PET-MAD-S 1.6 (machine-learned potential) predicts that PbHfO3 [P4mm] has a cell volume of 71.41 Å³ and a number of formula units Z of 1.

r2SCAN meta-GGA gives BaB6C15N3 [R32] a cell volume (hexagonal axes) of 1044 Å³ and a number of formula units Z of 3.